r²SCAN predicts that As1 Ge1 Sc4 Se2 (space group P2/m) has an interband imaginary permittivity ε″ at 0.5 eV of 1.7, an interband imaginary permittivity ε″ at 0.75 eV of 1.6, an interband imaginary permittivity ε″ at 1 eV of 3.8, an interband imaginary permittivity ε″ at 1.25 eV of 7.5, an interband imaginary permittivity ε″ at 1.5 eV of 9.2 and an interband imaginary permittivity ε″ at 2 eV of 12.

r²SCAN predicts that Ga6 La1 Pt1 (space group P4/mmm) has a reflectivity (450 nm) of 55 %, a reflectivity (550 nm) of 56 %, a reflectivity (633 nm) of 56 % and a reflectivity (650 nm) of 55 %.